Calculated properties

formula	symmetry	system	theory	lattice thermal conductivity [W/m·K]	phonon thermal conductivity of the isotopically pure crystal [W/m·K]	phonon thermal conductivity κ_ph in grains of size 100 nm [W/m·K]	phononic thermal diffusivity [mm²/s]	C_V per unit volume [MJ/(m³ K)]	heat-capacity-weighted anharmonic phonon linewidth as a percentage of frequency
schiavinatoite (NbBO4)	-	at 300 K	r2SCAN	38	39	19	14	2.79	0.65
ilmenite-type lithium metaarsenate	R-3, No. 148	at 600 K	r2SCAN	9.1	9.1	6.9	2.3	3.92	4.0